First-principles data

formula	space group	system	theory	remark	result
Magnéli phase Ti6O11	P-1	-	r2SCAN+U	has imaginary modes	wavenumber of the most imaginary phonon mode -339 cm⁻¹
tetragonal CoGeMn2	P4/mmm	-	DFT (r2SCAN)	-	mean Bader effective charge Q_B of Mn 0.49 e; mean Bader effective charge Q_B of Co -0.26 e; mean Bader effective charge Q_B of Ge -0.72 e
monoclinic AgAlF6K	C2	-	DFT (r2SCAN)	-	occupation n_3p per K atom 6.0; potassium 3p band centre (filled states only, valence band top at zero) -10.40 eV; occupation n_4d per Ag atom 9.3; silver 4d band centre (filled states only, valence band top at zero) -2.40 eV; occupation n_3p per Al atom 0.5; aluminum 3p band centre (filled states only, valence band top at zero) -4.26 eV
monoclinic CoFeNi3	Cm	-	MEAM (force field)	-	volume 11 A^3/atom
monoclinic C3NNb4	P2/c	-	DFT (r2SCAN)	-	zz component of the N electric-field-gradient tensor in its principal axis system 0.25 ×10²¹ V/m²; quadrupole asymmetry parameter for nitrogen 0.11; N NQCC (absolute value) 0.125 MHz; max. NQR freq. (N) 0.097 MHz
monoclinic C11H10N2O	Cc	-	r2SCAN+rVV10 shifted to the HSE06 gap	-	n(589 nm) at 23° from c 1.59; b-axis refractive index at 589 nm 1.92; index of refraction at 10° to the a-axis for a wavelength of 589 nm 1.95
orthorhombic C2GaV5	Immm	wavelength: 633, thickness: 10	r2SCAN, from the optical spectrum	-	intraband plasma frequency 3.23 eV
tetragonal Al2Ir2MnNiZr2	P-4m2	-	PET-OMat-S (machine-learned potential)	without LO-TO splitting	highest Γ-point phonon frequency 321 cm⁻¹